Simulation summary

KCu₃O₂ (#160) by r2SCAN → unit cell volume (hexagonal axes, Z = 3) 403.2 Å³
m-lithium metazirconate by r²SCAN+rVV10 → unit cell volume (24 atoms) 239.8 Å³